Simulation summary

Formula, Symmetry, Functional, Calculated absorption edge offset above E_g [eV], Direct optical absorption onset E_onset at 10 μm⁻¹ [eV], α_dir(589 nm) [per μm], η_max of an ideal 0.5 μm thick solar cell (direct transitions only) [%]
monoclinic Br₆CrTl₃, "P2₁/c, monoclinic", r2SCAN+U+rVV10 shifted to the HSE06 gap, 0.11, 2.55, 0.00, 16.0
triclinic N₂OTi₂, "P1, triclinic", r2SCAN shifted to the HSE06 gap, 0.28, 2.91, 0.30, 15.1